Computed values

With rVV10, we obtain for C14H10N4Se4 (P-1) (pressure: 1 GPa) an average DOS within approximately ±0.4 eV of the Fermi level of 0.131 states/eV per atom.
Calculations on calcium at the magnesium position in MgGa5 (R32) (Ca doping level: 25%) with PBEsol (remark: doubtful) yield an average DOS within approximately ±0.4 eV of the Fermi level of 0.369 states/eV per atom.
With HISS, we obtain for mercury at the indium position (next to 1 As and 5 Sb) in In7As3Sb4 (C2/m) (1/21 substitution) an average DOS within approximately ±0.4 eV of the Fermi level of 0.385 states/eV per atom.
Calculations on Sc2MnNi2 (C2/m) with HSE06 yield an average DOS within approximately ±0.4 eV of the Fermi level of 0.470 states/eV per atom and a highest spin moment of any atom of 4.177 Bohr magnetons.
With r2SCAN, we obtain for Li2RhGa (F-43m) an average DOS within approximately ±0.4 eV of the Fermi level of 0.290 states/eV per atom.
Calculations on SrCuAs (P-6m2) with MS-B86bl yield an average DOS within approximately ±0.4 eV of the Fermi level of 0.230 states/eV per atom.
Calculations on magnesium at the calcium position in CaYS2 (R-3m) (1/7 substitution) with PBEsol yield an average DOS within approximately ±0.4 eV of the Fermi level of 0.330 states/eV per atom.
Calculations on Zr6Ta3Ir2Rh (Cmmm) (+1.5% biaxial strain in the (100) plane) with optB88-vdW yield an average DOS within approximately ±0.4 eV of the Fermi level of 0.900 states/eV per atom.
With LDA, we obtain for MgTiIrZn (F-43m) an average DOS within approximately ±0.4 eV of the Fermi level of 0.642 states/eV per atom, an arithmetic mean of the Voigt and Reuss shear moduli of 52.74 GPa, an E_VRH of 142.4 GPa, a second-order elastic constant C11 of 191.9 GPa, a second-order elastic constant C12 of 142.0 GPa and a second-order elastic constant C44 of 86.56 GPa.
Calculations on Zr4S2Se5Te (P3m1) (-1.5% isotropic strain within the (0001) plane) with LDA yield an average DOS within approximately ±0.4 eV of the Fermi level of 0.213 states/eV per atom.
Calculations on D022 NbPd3 (I4/mmm) with PBEsol yield an average DOS within approximately ±0.4 eV of the Fermi level of 0.501 states/eV per atom.
Calculations on TaCu3Zn2 (P4/mmm) with SG4 yield an average DOS within approximately ±0.4 eV of the Fermi level of 0.415 states/eV per atom.